First-principles data

DFT (r2SCAN) gives KFeNbSe3 in P21/m a hull distance of 28 meV/atom, a crystal binding energy relative to isolated atoms of 4.25 eV/atom and a crystal density of 5.00 g/cm^3.
r2SCAN+rVV10 gives RbInI2 in #166 a hull distance of 46 meV/atom, a crystal binding energy relative to isolated atoms of 2.67 eV/atom, a crystal density of 4.18 g/cm^3 and a ΔHf (incl. SOC) of -1.054 eV/atom.
r2SCAN+U gives Ac4Ti4O11 in #6 a hull distance of 39 meV/atom, a crystal density of 8.08 g/cm^3 and a ΔHf (incl. SOC) of -3.408 eV/atom.
r2SCAN+U gives K4TlPu3O12 in #87 a hull distance of 62 meV/atom and a crystal density of 6.52 g/cm^3.
r2SCAN+rVV10 gives C8H12N2O6 in #14 a hull distance of 201 meV/atom, a crystal binding energy relative to isolated atoms of 4.67 eV/atom and a crystal density of 1.53 g/cm^3.
r2SCAN+rVV10 gives Rb3La3PuSe8 in #166 a hull distance of 43 meV/atom, a crystal binding energy relative to isolated atoms of 4.66 eV/atom, a crystal density of 4.87 g/cm^3 and a ΔHf (incl. SOC) of -1.968 eV/atom.
r2SCAN+U+rVV10 gives NaLiFeI5 in #15 a hull distance of 96 meV/atom, a crystal density of 4.07 g/cm^3 and a ΔHf (incl. SOC) of -0.764 eV/atom.
r2SCAN+rVV10 predicts that CsAg2Sc3Se6 in #12 has a hull distance of 21 meV/atom, a crystal binding energy relative to isolated atoms of 4.48 eV/atom and a crystal density of 5.16 g/cm^3.
DFT (r2SCAN) predicts that FrBiO3 in #148 has a hull distance of 0.0 meV/atom, a crystal density of 7.33 g/cm^3 and a ΔHf (incl. SOC) of -1.105 eV/atom.
r2SCAN+rVV10 predicts that LaCmO2Br2 in #99 has a hull distance of 9 meV/atom, a crystal binding energy relative to isolated atoms of 6.04 eV/atom, a crystal density of 7.76 g/cm^3, a total magnetization of 0.00 μB per formula unit and a ΔHf (incl. SOC) of -3.188 eV/atom.
r2SCAN+rVV10 gives Cs2Pb2ICl5 in #38 a hull distance of 32 meV/atom, a crystal binding energy relative to isolated atoms of 3.28 eV/atom, a crystal density of 4.38 g/cm^3 and a ΔHf (incl. SOC) of -1.640 eV/atom.
r2SCAN+rVV10 gives K2CeSc2Se6 in #12 a hull distance of 33 meV/atom, a crystal binding energy relative to isolated atoms of 4.67 eV/atom and a crystal density of 4.07 g/cm^3.
r2SCAN+rVV10 predicts that Cs2Ag2ZrSe2S2 in #5 has a hull distance of 23 meV/atom, a crystal binding energy relative to isolated atoms of 4.03 eV/atom and a crystal density of 4.91 g/cm^3.
r2SCAN+rVV10 predicts that Rb3La2PuS6 in C2/m has a hull distance of 2 meV/atom, a crystal binding energy relative to isolated atoms of 4.87 eV/atom, a crystal density of 4.52 g/cm^3 and a ΔHf (incl. SOC) of -2.103 eV/atom.
DFT (r2SCAN) gives Cs3Sr2PaO6 in #12 a hull distance of 0.0 meV/atom, a crystal binding energy relative to isolated atoms of 5.18 eV/atom, a crystal density of 6.09 g/cm^3 and a ΔHf (incl. SOC) of -2.763 eV/atom.
r2SCAN+U+rVV10 predicts that K2WBr6 in #87 has a hull distance of 0.0 meV/atom and a crystal density of 4.46 g/cm^3.
DFT (r2SCAN) predicts that CsKSb2O4 in #5 has a hull distance of 21 meV/atom, a crystal binding energy relative to isolated atoms of 3.87 eV/atom, a crystal density of 4.39 g/cm^3 and a ΔHf (incl. SOC) of -1.615 eV/atom.
r2SCAN+rVV10 gives CsHg2InBr4 in #1 a hull distance of 109 meV/atom, a crystal binding energy relative to isolated atoms of 2.31 eV/atom, a crystal density of 5.62 g/cm^3 and a ΔHf (incl. SOC) of -0.933 eV/atom.
r2SCAN+rVV10 predicts that Tl2PdI2Cl2 in #25 has a hull distance of 60 meV/atom, a crystal binding energy relative to isolated atoms of 2.85 eV/atom, a crystal density of 5.80 g/cm^3 and a ΔHf (incl. SOC) of -0.696 eV/atom.
r2SCAN+rVV10 gives C14H15NO2S in #2 a hull distance of 182 meV/atom, a crystal binding energy relative to isolated atoms of 4.89 eV/atom and a crystal density of 1.41 g/cm^3.
DFT (r2SCAN) predicts that SrCa2HgF8 in #47 has a hull distance of 10 meV/atom, a crystal binding energy relative to isolated atoms of 4.70 eV/atom, a crystal density of 5.03 g/cm^3 and a ΔHf (incl. SOC) of -3.570 eV/atom.
DFT (r2SCAN) predicts that TlGaSb2O8 in #65 has a hull distance of 50 meV/atom, a crystal binding energy relative to isolated atoms of 4.20 eV/atom, a crystal density of 7.47 g/cm^3 and a ΔHf (incl. SOC) of -1.457 eV/atom.
DFT (r2SCAN) gives Gd3TaO7 in #20 a hull distance of 0.0 meV/atom, a crystal binding energy relative to isolated atoms of 7.26 eV/atom, a crystal density of 8.37 g/cm^3 and a ΔHf (incl. SOC) of -3.630 eV/atom.
r2SCAN+rVV10 gives C12H8CuN4S2 in C2/c a hull distance of 237 meV/atom, a crystal binding energy relative to isolated atoms of 5.15 eV/atom and a crystal density of 1.80 g/cm^3.